{"compound": "Rb₃Tl₂I₅", "space_group": "C2/m", "system": "potassium-for-rubidium substitution, Wyckoff 2a (0, 0, 0), at the chemical potential limit that most favors the defect", "method": "r2SCAN+rVV10 with HSE06 band edges", "formation energy with Fermi level at valence band top (charge 0) [eV]": -0.01}